Calculated properties

| compound | space group | case | theory | remark | result |
|---|---|---|---|---|---|
| BaZnO2 | P3_121 | -1.2% uniaxial strain along [0001] | DD-r2SCANH | - | calculated band gap 5.06 eV |
| CuAl7 | P-1 | - | DFT-r2SCAN | - | electron-phonon coupling constant λ 0.438; electrons' mean free path at 300 K 14.53 nm |
| KMnF4·H2O | C2/c | - | r2SCAN+U | - | hole mass (at 5° from [101]) 10 m_e |
| KMgH3(110) with a NbBO4(100) overlayer | - | - | r2SCAN+rVV10 | - | work of separation 1.98 J/m²; shortest distance across 1.80 Å; interface dipole 1.08 eV |
| Mn2Pd3Pt3 | Pmmm | - | DFT-r2SCAN | - | sizes of spin moments (with spin-orbit coupling, Mn) 4.11 μB; sizes of spin moments (with spin-orbit coupling, Pd) 0.19 μB |
| Sc2TaRh9 | P4/mmm | - | DFT-r2SCAN | - | colour CIELAB (L*) 82; colour CIELAB (a*) 2; colour CIELAB (b*) 7; colour CIELAB (C*) 8 |
| CdZn4Te4Se | Imm2 | Cd vacancy defect | DFT-HSE06 | - | transition level above valence band (-1/-2) 0.53 eV; transition level below conduction band (-1/-2) 1.50 eV |
| VCo3Ga4 | P4/mmm | - | DFT-HSE06 | - | lowest optical phonon at the zone centre (negative if imaginary) 95.34 cm⁻¹ |
| BiFeO | C2/m | - | DFT-r2SCAN | - | magnetic moment 0.00 μB/atom |
| Ca2PbI6 | P-31m | two-dimensional (2D) nanosheet, 1 layer | rVV10 | - | cleavage energy 0.23 J/m2 |
| kyawthuite (BiSbO4) | - | - | strained cells' levels (r2SCAN, without spin-orbit coupling) | - | electrons' deformation potential 7.0 eV |
| Ni3In | P6_3/mmc | +4.5% biaxial strain in the (11-20) plane, other dimensions held | AM05 | - | density of states within about 0.2 eV of the Fermi level 1.238 states/eV per atom; spin polarisation near the Fermi level -42.66 %; largest spin moment on one atom 0.206 μB |
| YAu contact to Ga2AsP(110) | - | - | r2SCAN with HSE06 band edges | this method failed its lab check | electron barrier 0.96 eV; hole barrier 0.85 eV |
| Cs4CaSn3Cl12 | Im-3m | - | DFT-HSE06 | - | calculated band gap with spin-orbit coupling 2.07 eV |
| ZnNpBr6 | P-31m | - | r2SCAN+rVV10 | - | nearest neighbours (Zn–Br) 2.63 Å; nearest neighbours (Np–Br) 2.76 Å |
| tetragonal BaO2 | - | p-type transport | r2SCAN + SOC | - | Seebeck coefficient at 600 K (doping 1e+18 per cm³) 848 μV/K; Seebeck coefficient at 600 K (doping 1e+19 per cm³) 650 μV/K; Seebeck coefficient at 600 K (doping 1e+20 per cm³) 452 μV/K; Seebeck coefficient at 600 K (doping 1e+21 per cm³) 263 μV/K |